Calculated properties

rhombohedral Al2 N1 P1 in R3m
functional: LDA
volume of the unit cell (hexagonal axes): 175.0 Å³
number of formula units Z: 3

Li2ZnSe2 in P3m1
functional: r2SCAN+rVV10
volume of the unit cell: 93.75 Å³
number of formula units Z: 1

triclinic copper phosphate in P-1
functional: r2SCAN+U
volume of the unit cell (13 atoms): 141.0 Å³

orthorhombic magnesium germanium nitride in Pca21
functional: r2SCAN+rVV10
volume of the unit cell (Z = 8): 373.1 Å³
volume per atom: 11.66 Å³

cubic Al1 Pt1 Ta6 in Pm-3
functional: MACE-MPA-0 (machine-learned potential)
volume of the unit cell (8 atoms): 137.1 Å³

orthorhombic Fe2 La2 Pb1 Zn3 in Cmcm
functional: PBE
volume of the unit cell: 684.5 Å³
number of formula units Z: 4
volume per atom: 21.39 Å³

cubic Hg1 Sc2 Se4 in Fd-3m
functional: r²SCAN
volume of the unit cell (Z = 8): 1443 Å³

SbBPAs in Pmm2
functional: PET-OMat-S (machine-learned potential)
volume of the unit cell: 87.51 Å³
number of formula units Z: 1

tetragonal Ge2 Mn1 Na2 Se6 in I4/mcm
functional: r2SCAN+rVV10
volume of the unit cell: 1139 Å³
number of formula units Z: 4

rhombohedral C1 Ca2 Ga1 Ni6 in R-3m
functional: MACE-MPA-0 (machine-learned potential)
volume of the unit cell (hexagonal axes): 433.3 Å³
number of atoms in the cell: 30

CsVI3 in P63/mmc
functional: r2SCAN+rVV10
volume of the unit cell (Z = 2): 383.1 Å³
volume per atom: 38.31 Å³

trigonal Ba2 Eu1 Pt2 in P-3m1
functional: PBE
volume of the unit cell (Z = 1): 188.8 Å³